r2SCAN+SOC gives a neutral Mg-on-Zn antisite in Ba3Mg4Zn4 [I-42m] (33-atom cell, from the pure elements) (remark: doubtful: it includes the strain energy of another functional's geometry) a defect formation energy of 0.37 eV. r2SCAN+U predicts that FeNb3(PO4)6 [R3] has an electron effective mass m* of 37.00 m_e. DFT-r2SCAN predicts that V2Ru3Ir3 [Pm] has a color coordinate L* of 85, an a* of -1, a yellowness (b*) of -4 and a C* of 4. HSE06 with spin–orbit coupling predicts that conduction electrons in β′-molybdenum trioxide has a peak thermoelectric power factor per relaxation time at room temperature of 14 ×10¹⁰ W/(m K² s), a peak thermoelectric power factor per relaxation time at 600 K of 30 ×10¹⁰ W/(m K² s) and a peak thermoelectric power factor per relaxation time at 900 K of 48 ×10¹⁰ W/(m K² s).